DFT results

At the PBEsol level, ordered Ga0.5Al0.5N in P3m1, trigonal (at the lattice parameters of InAlN2) shows a mean nearest-neighbour distance of 2.021 Å and an average Ga-site bond length (4 nearest neighbors) of 2.050 Å.